Computed values

Crystal  Symmetry  Theory  Remark  Result
Dy4 Mg2 O12 Si1 Zr1  P-1  r2SCAN  4f moments left out  net magnetisation per formula unit 0.00 Bohr magnetons
Ag5 Ti2 V10 W3  P4/mmm  r2SCAN  the magnetic order is undecided  magnetic moment per formula unit 0.00 μB
Ca1 Cs2 H6 Sr1  Fm-3m  r2SCAN  -  magnetic moment 0.00 μB per formula unit
Cs2 I6 Ni1  P-3m1  r2SCAN+rVV10  -  total spin moment per formula unit 0.00 μB